Computed values

Task: estimate the PBE+D3 result for ordered InSe0.5S0.5 [#160].
Answer: unit cell volume (hexagonal axes, 12 atoms) 340.0 Å³

Q: What does PET-MAD-S 1.6 (machine-learned potential) give for ordered Rb0.4Li0.6I [#12]?
A: The unit cell volume is 725.7 Å³ and the number of atoms in the cell is 20.

Q: What does r²SCAN+rVV10 give for C9H27Ge4 [#148]?
A: The volume of the unit cell (hexagonal axes) is 2357 Å³ and the number of atoms in the cell is 240.

Task: estimate the rSCAN result for ordered LiBeP0.5As0.5 [#187].
Answer: cell volume V (6 atoms) 89.90 Å³ and volume per atom 14.98 Å³

Q: What does PBE give for TaSbO4 [#15]?
A: The unit cell volume (24 atoms) is 339.1 Å³ and the volume per atom is 14.13 Å³.

Q: What does r²SCAN+rVV10 give for SnSbSe3 [#160]?
A: The unit cell volume (hexagonal axes, Z = 3) is 395.7 Å³.

Task: estimate the PBEsol result for Ta2O5 [#55].
Answer: unit-cell volume (14 atoms) 243.8 Å³ and volume per atom 17.42 Å³

Q: What does SevenNet-l3i5 (machine-learned potential) give for CaPb2 [#194] (remark: doubtful: it relaxed to a cell whose proportions differ from the given one's by over 8%)?
A: The unit-cell volume (Z = 2) is 200.5 Å³.

Task: estimate the r2SCAN result for Rb2PdP2 [#63].
Answer: cell volume V 579.2 Å³ and number of atoms in the cell 20

Task: estimate the LDA result for In4Sb3P [#215].
Answer: unit cell volume 251.5 Å³ and number of formula units Z 1

Task: estimate the HSE06 result for Y2RePt3Si4 [#115].
Answer: volume of the unit cell 169.8 Å³, number of formula units Z 1 and volume per atom 16.98 Å³

Task: estimate the rVV10 result for C10H4Cl4N2O2 [#15].
Answer: unit cell volume (Z = 4) 1158 Å³